Computed values

## Ba12IrAg6 intermetallic (R-3)
DFT-r2SCAN results
Fermi-level density of states g(EF) in the presence of SOC: 0.66 per eV per atom

## MnAuSe4 (P2/m)
DFT-r2SCAN results
Fermi-level density of states g(EF) in the presence of SOC: 0.23 per eV per atom